r²SCAN gives cubic AgAl5S8 (silver aluminum sulfide) [F-43m, cubic] a modulus of hydrostatic compression of 91.7 GPa. r²SCAN gives cubic langbeinite Rb2Cd2(SO4)3 a modulus of hydrostatic compression of 37.9 GPa.